Calculated properties

Ag1 Ba1 Ge1 In2 (space group No. 44) by r2SCAN -> ε_2^inter(3 eV) 15, ε_2^inter(5 eV) 5.7
Mg6GaO8 (space group Fm-3m) by r2SCAN -> ε_2^inter(0.5 eV) 5.4, ε_2^inter(0.75 eV) 3.0, ε_2^inter(1 eV) 3.1, ε_2^inter(1.25 eV) 1.2, ε_2^inter(1.5 eV) 1.3, ε_2^inter(2 eV) 0.95
Au2 Bi2 Mg5 (space group No. 64) by r2SCAN -> ε_2^inter(0.5 eV) 109, ε_2^inter(0.75 eV) 64, ε_2^inter(1 eV) 40, ε_2^inter(1.25 eV) 39, ε_2^inter(1.5 eV) 35, ε_2^inter(2 eV) 29
Ir2 Pd1 Sn3 Y3 (space group No. 189) by r2SCAN -> ε_2^inter(0.5 eV) 36, ε_2^inter(0.75 eV) 21, ε_2^inter(1 eV) 17, ε_2^inter(1.25 eV) 25, ε_2^inter(1.5 eV) 29, ε_2^inter(2 eV) 16
As3 Sr4 (space group No. 220) by r²SCAN+rVV10 -> ε_2^inter(3 eV) 11, ε_2^inter(5 eV) 9.1
LaPdAg2 (space group Cmcm) by r2SCAN -> ε_2^inter(0.5 eV) 48, ε_2^inter(0.75 eV) 38, ε_2^inter(1 eV) 33, ε_2^inter(1.25 eV) 26, ε_2^inter(1.5 eV) 22, ε_2^inter(2 eV) 13
Cu1 Zn1 Zr1 (space group No. 187) by r2SCAN -> ε_2^inter(0.5 eV) 48, ε_2^inter(0.75 eV) 44, ε_2^inter(1 eV) 32, ε_2^inter(1.25 eV) 32, ε_2^inter(1.5 eV) 32, ε_2^inter(2 eV) 28
Al3 Mg1 Zr2 (space group No. 166) by r2SCAN -> ε_2^inter(0.5 eV) 44, ε_2^inter(0.75 eV) 31, ε_2^inter(1 eV) 33, ε_2^inter(1.25 eV) 29, ε_2^inter(1.5 eV) 28, ε_2^inter(2 eV) 26